MoFe2Al (Fm-3m) by DFT-PBEsol (remark: not the ground state) => conventional cell volume (16 atoms) 193.2 Å³, volume per atom 12.08 Å³
Sc2Si (Cmcm) by DFT-r2SCAN => conventional cell volume (Z = 4) 246.4 Å³, volume per atom 20.53 Å³